Simulation summary

Task: estimate the DFT-PBEsol result for HfTiCoIn in P4mm.
Answer: magnetic moment 0.1 μB per atom

Q: What does hybrid DFT (HSE06) give for Co2NiCu in I-4m2, tetragonal?
A: The magnetic moment is 1.2 μB per atom.

Task: estimate the r2SCAN+rVV10 result for MnI2Br5 in I4, tetragonal.
Answer: magnetic moment 0.0 μB per atom

Q: What does r2SCAN+rVV10 give for YbInBr4 in P2/m, monoclinic?
A: The magnetic moment is 0.0 μB per atom.

Task: estimate the DFT (r2SCAN) result for Sc2TcNi in P4/mmm, tetragonal (remark: the magnetic order is undecided).
Answer: magnetic moment 0.1 μB per atom

Q: What does DFT (r2SCAN) give for Ti2V3CN4 in P-6m2, hexagonal (with the lattice vectors of Ti2Nb3CN4)?
A: The magnetic moment is 0.1 μB per atom.

Task: estimate the PBEsol+SOC result for MnNi5Ga4 in P4/mmm, tetragonal (5 GPa).
Answer: magnetic moment 0.4 μB per atom

Task: estimate the DFT-PBEsol result for TiV4C4 in C2/m.
Answer: magnetic moment 0.0 μB per atom

Task: estimate the DFT (r2SCAN) result for TiVO3 in R-3, rhombohedral.
Answer: magnetic moment 0.0 μB per atom

Q: What does r2SCAN+rVV10 give for C7H7MnN7O in Cc, monoclinic?
A: The magnetic moment is 0.0 μB per atom.

Task: estimate the LAK result for Eu in Im-3m.
Answer: magnetic moment 8.4 μB per atom

Q: What does BLYP give for SrMnSb2 in P4/nmm, tetragonal (remark: not the ground state)?
A: The magnetic moment is 0.9 μB per atom.

Q: What does DFT (r2SCAN) give for Ra2Ba3AuSb3 in P6_3/mcm, hexagonal?
A: The magnetic moment is 0.0 μB per atom.

Q: What does DFT (r2SCAN) give for Sr2Ca2Cu3GaO9 in Ima2, orthorhombic?
A: The magnetic moment is 0.0 μB per atom.

Q: What does DFT (r2SCAN) give for double perovskite Sr2MgOsO6?
A: The magnetic moment is 0.2 μB per atom.

Q: What does DFT (r2SCAN) give for Cr3AlB4 in Pmmm, orthorhombic?
A: The magnetic moment is 0.0 μB per atom.